| compound | symmetry | system | functional | result |
|---|---|---|---|---|
| Rb2TbScTe4 | #10 | Sc_Tb, in the growth that favours it most | r²SCAN+rVV10 with HSE06 band edges | defect formation energy at the valence band maximum (q = 0) -0.08 eV |
| BaLaAuSeS2 | #63 | N_Se, in the growth that favours it most | r²SCAN+rVV10 with HSE06 band edges | defect formation energy at the valence band maximum (q = +1) 4.12 eV; defect formation energy at the valence band maximum (q = 0) 4.14 eV; defect formation energy at the valence band maximum (q = -1) 4.79 eV |